Calculated properties

With DFT-r2SCAN, we obtain for Cu4 Ga1 Mg1 in F-43m a stiffness coefficient c11 of 150 GPa, a stiffness coefficient c12 of 102 GPa and a stiffness coefficient c44 of 44.9 GPa.
Calculations on Sr2Rh3PdSn4 in P-4m2 with DFT-r2SCAN yield a stiffness coefficient c11 of 132 GPa, a stiffness coefficient c12 of 61.9 GPa, a stiffness coefficient c13 of 87.6 GPa, a stiffness coefficient c33 of 119 GPa and a stiffness coefficient c66 of 9.0 GPa.
Calculations on CsN3O4 in Pca21 with DFT-r2SCAN yield a stiffness coefficient c44 of 3.3 GPa, a stiffness coefficient c55 of 7.9 GPa and a stiffness coefficient c66 of 4.4 GPa.
Calculations on Lu6 O17 Si4 in P2/c with DFT-r2SCAN yield a stiffness coefficient c44 of 49.1 GPa, a stiffness coefficient c55 of 94.1 GPa, a stiffness coefficient c66 of 58.8 GPa, a stiffness coefficient c15 of -7.1 GPa, a stiffness coefficient c25 of -7.5 GPa and a stiffness coefficient c35 of 2.9 GPa.
Calculations on Ge1 Mn1 Se5 Sr2 in Cmc21 with r²SCAN+rVV10 yield a stiffness coefficient c44 of 17.9 GPa, a stiffness coefficient c55 of 31.1 GPa and a stiffness coefficient c66 of 24.8 GPa.
With DFT-r2SCAN, we obtain for Al1 Gd2 Ni2 in Immm a stiffness coefficient c11 of 148 GPa, a stiffness coefficient c12 of 64.0 GPa, a stiffness coefficient c13 of 83.8 GPa, a stiffness coefficient c22 of 153 GPa, a stiffness coefficient c23 of 52.7 GPa and a stiffness coefficient c33 of 125 GPa.
With DFT-r2SCAN, we obtain for Ge1 Ni4 V1 in C2/m a stiffness coefficient c44 of 83.8 GPa, a stiffness coefficient c55 of 49.1 GPa, a stiffness coefficient c66 of 93.3 GPa, a stiffness coefficient c15 of 36.8 GPa, a stiffness coefficient c25 of -32.4 GPa and a stiffness coefficient c35 of -8.0 GPa.
With DFT-r2SCAN, we obtain for Ag2 Ba1 Ga1 In1 in Imm2 a stiffness coefficient c44 of 21.7 GPa, a stiffness coefficient c55 of 27.8 GPa and a stiffness coefficient c66 of 10.5 GPa.
Calculations on Ir3PdGa4 in P4/mmm with DFT-r2SCAN (remark: elastically unstable) yield a stiffness coefficient c11 of 302 GPa, a stiffness coefficient c12 of 175 GPa, a stiffness coefficient c13 of 183 GPa, a stiffness coefficient c33 of 301 GPa, a stiffness coefficient c44 of 62.6 GPa and a stiffness coefficient c66 of -23.9 GPa.
With DFT-r2SCAN, we obtain for SrCu4P3 in P4/mmm a stiffness coefficient c11 of 191 GPa, a stiffness coefficient c12 of 52.1 GPa, a stiffness coefficient c13 of 71.6 GPa, a stiffness coefficient c33 of 168 GPa, a stiffness coefficient c44 of 62.0 GPa and a stiffness coefficient c66 of 40.0 GPa.
With DFT-r2SCAN, we obtain for Ca1 In4 Mg1 Pd2 in Amm2 a stiffness coefficient c44 of 23.3 GPa, a stiffness coefficient c55 of 32.1 GPa and a stiffness coefficient c66 of 47.5 GPa.
Calculations on Al3 Ca3 Pt1 Si2 in P-62m with DFT-r2SCAN yield a stiffness coefficient c11 of 137 GPa, a stiffness coefficient c12 of 38.4 GPa, a stiffness coefficient c13 of 51.8 GPa, a stiffness coefficient c33 of 160 GPa and a stiffness coefficient c44 of 75.4 GPa.